chalcopyrite GeSb₂Zn, gap: own, wavelength: 365, period: 100, width: 30, height: 150
functional: Meep, on r2SCAN
extinction ratio of the wire-grid polariser at a wavelength of 365 nm: 43.4 dB
transmittance of the wire-grid polariser at a wavelength of 365 nm: 61 %

CoSn2 (I4/mcm)
functional: Meep, on r2SCAN
extinction ratio of the wire-grid polariser at a wavelength of 365 nm: 45.3 dB
transmittance of the wire-grid polariser at a wavelength of 365 nm: 62 %

Nb₃O₆Sc (P6₃22, hexagonal), gap: HSE06, wavelength: 365, period: 100, width: 30, height: 150
functional: Meep, on r2SCAN with the gap of HSE06
extinction ratio of the wire-grid polariser at a wavelength of 365 nm: 23.4 dB
transmittance of the wire-grid polariser at a wavelength of 365 nm: 68 %

B₃Ni₇ (P6₃mc, hexagonal)
functional: Meep, on r2SCAN
extinction ratio of the wire-grid polariser at a wavelength of 365 nm: 23.6 dB
transmittance of the wire-grid polariser at a wavelength of 365 nm: 65 %

cubic trivanadium silicide
functional: Meep, on r2SCAN
extinction ratio of the wire-grid polariser at a wavelength of 365 nm: 35.3 dB
transmittance of the wire-grid polariser at a wavelength of 365 nm: 68 %